Simulation summary

Crystal	Space group	Theory	Remark	Result
CuAuI2	Pccm	optB86b-vdW	-	conventional cell volume (8 atoms) 234.4 Å³
Mg3SrO4	Cmmm	hybrid DFT (HSE06)	-	unit-cell volume (16 atoms) 181.0 Å³
rutile GeO2	-	MACE-MPA-0+D3(BJ) (machine-learned potential)	-	volume of the conventional unit cell 57.38 Å³; number of formula units Z 2
Ta2Si	P4/nmm	DFT (r2SCAN)	-	unit cell volume (6 atoms) 98.64 Å³
InGa3Al2As6	Pm	GFN1-xTB (tight binding)	-	cell volume V (Z = 1) 280.5 Å³
TaAl	Cmmm	DFT (LDA)	-	volume of the conventional unit cell 64.21 Å³; number of atoms in the cell 4
GaAl3BP5	R3m	PET-MAD-S 1.6 (machine-learned potential)	-	unit cell volume (hexagonal axes) 562.0 Å³; number of formula units Z 3; volume per atom 18.73 Å³
HfZr2TiSe8	P2/m	rev-vdW-DF2	-	volume of the unit cell 289.5 Å³; number of atoms in the cell 12
CaYZn2Al2	P-3m1	DFT (r2SCAN)	-	unit-cell volume (6 atoms) 129.1 Å³; volume per atom 21.52 Å³
PbSiO3	P21/c	DFT (r2SCAN)	-	volume of the conventional unit cell (20 atoms) 309.4 Å³
LiGd2ZnIn2	P-6m2	DFT-PBE	-	volume of the unit cell (Z = 1) 143.9 Å³
ordered BaI1.75Cl0.25	Pm	DFT (r2SCAN)	-	unit cell volume 496.2 Å³; number of atoms in the cell 12
BePb3S2Se2	R3m	DFT (r2SCAN)	-	unit cell volume (hexagonal axes, 24 atoms) 717.5 Å³
KNa2VO4	I-42m	DFT (r2SCAN)	-	volume of the unit cell 238.6 Å³; number of atoms in the cell 16
CaAgCoAs2	I-4m2	DFT-PBEsol	not the ground state	unit cell volume 181.9 Å³; number of atoms in the cell 10
PdPtAu	P4mm	DFT-PBE	-	volume of the conventional unit cell 194.9 Å³; number of formula units Z 4; volume per atom 16.24 Å³
Li9SiGe2	Immm	MACE-MPA-0 (machine-learned potential)	-	cell volume 361.7 Å³; number of formula units Z 2
LuCo3	R-3m	optB88-vdW	-	cell volume V (hexagonal axes) 499.7 Å³; number of atoms in the cell 36
SbF3	Ama2	HSE06+D3	-	cell volume (16 atoms) 259.7 Å³
Au3VSe4	P-43m	PET-MAD-S 1.6 (machine-learned potential)	-	unit cell volume (8 atoms) 211.8 Å³; volume per atom 26.48 Å³
Mn2NiO3	P-3m1	DFT (r2SCAN)	-	cell volume (6 atoms) 60.71 Å³; volume per atom 10.12 Å³
Mg2GeSiN4	Pc	DFT (r2SCAN)	-	unit cell volume 178.5 Å³; number of formula units Z 2
alpha-Sn	Fd-3m	revPBE	-	unit cell volume 299.5 Å³; number of atoms in the cell 8
LiBaH3	Pm-3m	DFT (LDA)	-	conventional cell volume (5 atoms) 59.12 Å³; volume per atom 11.82 Å³
Pd9AuSn2	P4/mmm	PET-OMat-S (machine-learned potential)	-	unit-cell volume (12 atoms) 195.4 Å³
AlInSb2	P-4m2	DFT (LDA)	-	conventional cell volume 122.4 Å³; number of formula units Z 1
HfTa2B6	P6/mmm	DFT (r2SCAN)	-	unit-cell volume 83.97 Å³; number of formula units Z 1
BaMgPb	P4/nmm	DFT (r2SCAN)	-	cell volume V 204.5 Å³; number of formula units Z 2; volume per atom 34.09 Å³
Ba2YPuO6	C2/m	DFT (r2SCAN)	-	volume of the conventional unit cell (Z = 2) 325.4 Å³; volume per atom 16.27 Å³
C40 CrSi2	-	DFT (r2SCAN)	-	volume of the unit cell (Z = 3) 104.2 Å³; volume per atom 11.58 Å³
CaNiBN	P4/nmm	MACE-MPA-0 (machine-learned potential)	-	unit cell volume (8 atoms) 94.37 Å³
CsInBr3	Fm-3m	DFT-PBEsol	-	unit cell volume 1469 Å³; number of atoms in the cell 40; volume per atom 36.73 Å³